RPA+ on r²SCAN's orbitals gives Fe migration by the interstitial mechanism in BN (zinc-blende, charge +2) (remark: At the highest saddle the closed shell isn't the lowest electronic state; this method missed its lab check) a migration barrier (in all three dimensions) of 3.40 eV.
DFT (r2SCAN) predicts that interstitial N diffusion in CaF2 (space group Fm-3m) (fluorite-type, -1 charge state, unpaired electrons: 2) has a migration barrier (in all three dimensions) of 0.60 eV.
DFT (r2SCAN) gives interstitial P diffusion in HfO2 (monoclinic, +5 charge state) (remark: this method missed its lab check) a migration barrier (within the (1 0 0) plane) of 2.34 eV.
RPA+ on r²SCAN's orbitals predicts that Zr migration by the interstitial mechanism in ZnSe (zinc-blende, charge +1, unpaired electrons: 3) (remark: The search reached its limit of time before it had tried every likely hop, so a lower path is likelier than usual; If the spin changes on the way, to 1 unpaired electrons, the barrier in r2SCAN could be as low as 0.78 eV; this method missed its lab check) has a migration barrier (in all three dimensions) of 1.66 eV.
r²SCAN on a learned potential's paths gives V(Pd) migration in MnPd2 (space group Pnma) (path: the easiest) a migration barrier of 1.00 eV.
RPA+ on r²SCAN's orbitals predicts that diffusion of the Si(Ga)-V(Ga) complex in GaN (-2 charge state) (remark: this method missed its lab check) has a migration barrier (within the (0 0 1) plane) of 3.42 eV.
r²SCAN on a learned potential's paths gives V(S) migration in SSiZr (space group P4/nmm) (path: the easiest) a migration barrier of 2.97 eV.
RPA+ on HSE06's orbitals predicts that interstitial vanadium diffusion in C (diamond-cubic, +1 charge state) has a migration barrier (in all three dimensions) of 3.13 eV.